Within DFT-LDA, Co$_5$Si$_3$ (Cmmm) is found to have a magnetic moment per formula unit of 0.00 μB.
Within DFT (PBEsol), Fe$_4$MoSc (F-43m) is found to have a magnetic moment per formula unit of 4.83 μB.
VCl$_3$ (P-31m) was studied in r²SCAN+D3(BJ) (remark: another spin order may be lower), where its magnetic moment per formula unit equals 2.0 μB.
Within r²SCAN+rVV10, Cs4BiSbCl12 (R3m) is found to have a magnetic moment per formula unit of 0.00 μB.
Within hybrid DFT (HSE06), Cr2SSe (P3m1) (remark: another spin order may be lower) is found to have a magnetic moment per formula unit of 8.0 μB.
Within DFT (r2SCAN), TiCoGe (P-62m) (remark: other calculations of this phase find no net moment) is found to have a magnetic moment per formula unit of 0.54 μB.
Within DFT (r2SCAN), FeCuLa$_2$O$_6$ (P2$_1$/c) is found to have a magnetic moment per formula unit of 0.00 μB.
Within r²SCAN+rVV10, CdHgAsI (Pna2$_1$) is found to have a magnetic moment per formula unit of 0.00 μB.